Simulation summary

DFT-r2SCAN gives PbSe2Sn [R-3m] a unit cell volume (hexagonal axes) of 340.8 Å³ and a number of atoms in the cell of 12.
DFT (LDA) gives AlC2Nb4Ru [P-3m1] a unit-cell volume of 219.1 Å³ and a number of atoms in the cell of 16.
DFT-r2SCAN gives Ge2InY2 [Cmmm] a conventional cell volume of 234.4 Å³ and a number of atoms in the cell of 10.
GFN1-xTB (tight binding) gives CoNi3Si8 [P4/mmm] (remark: doubtful: it relaxed to a cell whose proportions differ from the given one's by over 8%) a cell volume V (12 atoms) of 176.0 Å³ and a volume per atom of 14.67 Å³.
MACE-MPA-0+D3(BJ) (machine-learned potential) gives As4Ga5In3P4 [Cm] a unit cell volume of 756.8 Å³ and a number of formula units Z of 2.
HSE12s predicts that CaIn2Pt4Y [P-6m2] has a cell volume (8 atoms) of 162.8 Å³.
PW91 gives Mg6S3SeTe2 [P3m1] a conventional cell volume (Z = 1) of 330.9 Å³ and a volume per atom of 27.57 Å³.
DFT (LDA) gives Cd2Hg2SeTe3 [P3m1] a cell volume V (8 atoms) of 254.0 Å³ and a volume per atom of 31.74 Å³.